At the DFT-r2SCAN level, Ga2O7SiSr2 [P2_1] shows an electron–LO-phonon coupling constant α_e of 2.34, a polaron binding energy E_pol (electron) of 131 meV, an electron effective mass including polaronic renormalisation of 0.67 mₑ, a Fröhlich electron-phonon coupling parameter for holes of 9.47 and a mean energy of the longitudinal polar phonons of 54 meV.
At the r²SCAN+rVV10 and r²SCAN level, Rb2AgVS4 (rubidium silver vanadium sulfide) [Fddd] shows an electron–LO-phonon coupling constant α_e of 5.85, a Fröhlich electron-phonon coupling parameter for holes of 3.05, an E_b (hole polaron) of 60 meV, a polaron-renormalised hole mass of 2.7 mₑ and a mean energy of the longitudinal polar phonons of 19 meV.
At the r²SCAN+rVV10 and r²SCAN level, KErS2 (potassium erbium sulfide) [R-3m] shows an electron–LO-phonon coupling constant α_e of 1.90, a polaron binding energy E_pol (electron) of 71 meV, an electron effective mass including polaronic renormalisation of 0.80 mₑ, a Fröhlich electron-phonon coupling parameter for holes of 2.20, an E_b (hole polaron) of 82 meV and a polaron-renormalised hole mass of 1.3 mₑ.
At the DFT-r2SCAN level, BaMo3O10 [P21/c] shows an electron–LO-phonon coupling constant α_e of 4.70, a polaron binding energy E_pol (electron) of 238 meV and a mean energy of the longitudinal polar phonons of 50 meV.
According to r²SCAN+U, LiInMo3O8 (lithium indium molybdenum oxide) [P3m1] has an electron–LO-phonon coupling constant α_e of 2.53, a polaron binding energy E_pol (electron) of 172 meV, a Fröhlich electron-phonon coupling parameter for holes of 2.68, an E_b (hole polaron) of 184 meV and a mean energy of the longitudinal polar phonons of 66 meV.
According to DFT-r2SCAN, Sr4O(SeO3)Se2 [Pm] has an electron–LO-phonon coupling constant α_e of 2.61, a polaron binding energy E_pol (electron) of 89 meV, an electron effective mass including polaronic renormalisation of 0.97 mₑ, a Fröhlich electron-phonon coupling parameter for holes of 4.21, an E_b (hole polaron) of 148 meV and a mean energy of the longitudinal polar phonons of 33 meV.
According to DFT-r2SCAN, clinopyroxene CaGe2O6Zn has an electron–LO-phonon coupling constant α_e of 1.70, a polaron binding energy E_pol (electron) of 110 meV, an electron effective mass including polaronic renormalisation of 0.49 mₑ, a Fröhlich electron-phonon coupling parameter for holes of 6.24 and a mean energy of the longitudinal polar phonons of 63 meV.
According to DFT-r2SCAN, Ag2S2Se2SiSr [C2] has an electron–LO-phonon coupling constant α_e of 1.21, a polaron binding energy E_pol (electron) of 25 meV, an electron effective mass including polaronic renormalisation of 0.31 mₑ, a Fröhlich electron-phonon coupling parameter for holes of 1.51, an E_b (hole polaron) of 31 meV and a polaron-renormalised hole mass of 0.52 mₑ.
According to r²SCAN+rVV10 and r²SCAN, BaSr3Bi2O [I4mm] has an electron–LO-phonon coupling constant α_e of 0.830, a polaron binding energy E_pol (electron) of 18 meV, an electron effective mass including polaronic renormalisation of 0.25 mₑ, a Fröhlich electron-phonon coupling parameter for holes of 1.11 and an E_b (hole polaron) of 24 meV.
According to DFT-r2SCAN, Ag3SF [R3] has an electron–LO-phonon coupling constant α_e of 1.08, a polaron binding energy E_pol (electron) of 21 meV, an electron effective mass including polaronic renormalisation of 0.36 mₑ, a Fröhlich electron-phonon coupling parameter for holes of 2.36, an E_b (hole polaron) of 46 meV and a polaron-renormalised hole mass of 2.3 mₑ.
According to r²SCAN+rVV10 and r²SCAN, Ag2In2Se3Te [C2] has an electron–LO-phonon coupling constant α_e of 0.171, a polaron binding energy E_pol (electron) of 3.9 meV, an electron effective mass including polaronic renormalisation of 0.062 mₑ, a Fröhlich electron-phonon coupling parameter for holes of 0.384, an E_b (hole polaron) of 8.7 meV and a mean energy of the longitudinal polar phonons of 22 meV.
At the r²SCAN+rVV10 and r²SCAN level, Cd4Te3S [Pmm2] shows an electron–LO-phonon coupling constant α_e of 0.336, a polaron binding energy E_pol (electron) of 8.2 meV, an electron effective mass including polaronic renormalisation of 0.11 mₑ, a Fröhlich electron-phonon coupling parameter for holes of 0.755 and a mean energy of the longitudinal polar phonons of 24 meV.